NaIrSe$_{2}$ (sodium iridium selenide) [P$\bar{3}$m1] was studied in PBEsol, where its volume of the conventional unit cell (Z = 1) equals 81.47 Å³.
Within PBEsol, W5HfCN5 [P3m1] is found to have a volume of the conventional unit cell of 126.8 Å³ and a number of atoms in the cell of 12.
ordered Sc$_{0.5}$Al$_{0.5}$N [P4/nmm] was studied in PBEsol, where its conventional cell volume equals 78.85 Å³, its number of atoms in the cell equals 8 and its volume per atom equals 9.856 Å³.
Within HSE06+D3, BrHMgO [P3m1] is found to have a cell volume (4 atoms) of 54.48 Å³ and a volume per atom of 13.62 Å³.